Calculated properties

- C₂₄H₄₂As₂Cl₂Pd [P1̄, triclinic]: r²SCAN+rVV10 shifted to the HSE06 gap lowest photon energy with direct absorption coefficient α_dir ≥ 1 μm⁻¹ 3.62 eV, computed absorption onset relative to the band gap 0.07 eV, lowest photon energy with direct absorption coefficient α_dir ≥ 10 μm⁻¹ 3.67 eV, direct-transition absorption coefficient α(589 nm) 0.00 per μm, ideal solar cell efficiency η (thickness L = 0.5 μm, direct absorption) 0.9 %
- Rb₆Pd₃Br₄Cl₈ [Amm2, orthorhombic]: r²SCAN+rVV10 shifted to the HSE06 gap lowest photon energy with direct absorption coefficient α_dir ≥ 1 μm⁻¹ 3.86 eV, computed absorption onset relative to the band gap 1.10 eV, lowest photon energy with direct absorption coefficient α_dir ≥ 10 μm⁻¹ 4.23 eV, direct-transition absorption coefficient α(589 nm) 0.00 per μm, ideal solar cell efficiency η (thickness L = 0.5 μm, direct absorption) 0.7 %
- DyHBr₂ [R3m, rhombohedral]: r²SCAN+rVV10 shifted to the HSE06 gap (remark: 4f levels left out) lowest photon energy with direct absorption coefficient α_dir ≥ 1 μm⁻¹ 4.76 eV, computed absorption onset relative to the band gap 0.12 eV, lowest photon energy with direct absorption coefficient α_dir ≥ 10 μm⁻¹ 4.92 eV, direct-transition absorption coefficient α(589 nm) 0.00 per μm, ideal solar cell efficiency η (thickness L = 0.5 μm, direct absorption) 0.0 %
- NaDyCu₂F₈ [I422, tetragonal]: r²SCAN shifted to the HSE06 gap (remark: 4f levels left out) lowest photon energy with direct absorption coefficient α_dir ≥ 1 μm⁻¹ 5.67 eV, computed absorption onset relative to the band gap 0.06 eV, lowest photon energy with direct absorption coefficient α_dir ≥ 10 μm⁻¹ 5.98 eV, direct-transition absorption coefficient α(589 nm) 0.00 per μm, ideal solar cell efficiency η (thickness L = 0.5 μm, direct absorption) 0.0 %
- HoSbO4 [P21/c]: r²SCAN shifted to the HSE06 gap (remark: 4f levels left out) lowest photon energy with direct absorption coefficient α_dir ≥ 1 μm⁻¹ 4.48 eV, computed absorption onset relative to the band gap 0.17 eV, lowest photon energy with direct absorption coefficient α_dir ≥ 10 μm⁻¹ 5.20 eV, direct-transition absorption coefficient α(589 nm) 0.00 per μm, ideal solar cell efficiency η (thickness L = 0.5 μm, direct absorption) 0.0 %
- LiTl₂MoCl₆ [R3̄m, rhombohedral]: r²SCAN+U+rVV10 shifted to the HSE06 gap lowest photon energy with direct absorption coefficient α_dir ≥ 1 μm⁻¹ 3.77 eV, computed absorption onset relative to the band gap 0.36 eV, lowest photon energy with direct absorption coefficient α_dir ≥ 10 μm⁻¹ 4.72 eV, direct-transition absorption coefficient α(589 nm) 0.00 per μm, ideal solar cell efficiency η (thickness L = 0.5 μm, direct absorption) 0.3 %
- CuZnGe2O6 [C2/c]: r²SCAN shifted to the HSE06 gap lowest photon energy with direct absorption coefficient α_dir ≥ 1 μm⁻¹ 3.75 eV, computed absorption onset relative to the band gap 0.25 eV, lowest photon energy with direct absorption coefficient α_dir ≥ 10 μm⁻¹ 4.38 eV, direct-transition absorption coefficient α(589 nm) 0.00 per μm, ideal solar cell efficiency η (thickness L = 0.5 μm, direct absorption) 0.3 %
- Ba₂PuO₂(AsO₄)₂ [C2/m, monoclinic]: r²SCAN shifted to the HSE06 gap lowest photon energy with direct absorption coefficient α_dir ≥ 1 μm⁻¹ 3.55 eV, computed absorption onset relative to the band gap 0.10 eV, lowest photon energy with direct absorption coefficient α_dir ≥ 10 μm⁻¹ 5.27 eV, direct-transition absorption coefficient α(589 nm) 0.00 per μm, ideal solar cell efficiency η (thickness L = 0.5 μm, direct absorption) 0.5 %
- NiAs₂O₆ [P3̄1m, trigonal]: r²SCAN+U shifted to the HSE06 gap lowest photon energy with direct absorption coefficient α_dir ≥ 1 μm⁻¹ 5.07 eV, computed absorption onset relative to the band gap 0.43 eV, lowest photon energy with direct absorption coefficient α_dir ≥ 10 μm⁻¹ 5.60 eV, direct-transition absorption coefficient α(589 nm) 0.00 per μm, ideal solar cell efficiency η (thickness L = 0.5 μm, direct absorption) 0.0 %
- C₁₂H₁₂CuN₂O₇S [P1̄, triclinic]: r²SCAN+rVV10 shifted to the HSE06 gap lowest photon energy with direct absorption coefficient α_dir ≥ 1 μm⁻¹ 3.60 eV, computed absorption onset relative to the band gap 0.10 eV, lowest photon energy with direct absorption coefficient α_dir ≥ 10 μm⁻¹ 3.92 eV, direct-transition absorption coefficient α(589 nm) 0.00 per μm, ideal solar cell efficiency η (thickness L = 0.5 μm, direct absorption) 0.7 %
- Ba₃SrTa₂O₉ [P6₃/mmc, hexagonal]: r²SCAN shifted to the HSE06 gap lowest photon energy with direct absorption coefficient α_dir ≥ 1 μm⁻¹ 5.70 eV, computed absorption onset relative to the band gap 0.22 eV, lowest photon energy with direct absorption coefficient α_dir ≥ 10 μm⁻¹ 6.27 eV, direct-transition absorption coefficient α(589 nm) 0.00 per μm, ideal solar cell efficiency η (thickness L = 0.5 μm, direct absorption) 0.0 %
- ZnAlON [Pca2₁, orthorhombic]: r²SCAN shifted to the HSE06 gap lowest photon energy with direct absorption coefficient α_dir ≥ 1 μm⁻¹ 3.73 eV, computed absorption onset relative to the band gap 0.06 eV, lowest photon energy with direct absorption coefficient α_dir ≥ 10 μm⁻¹ 4.66 eV, direct-transition absorption coefficient α(589 nm) 0.00 per μm, ideal solar cell efficiency η (thickness L = 0.5 μm, direct absorption) 0.5 %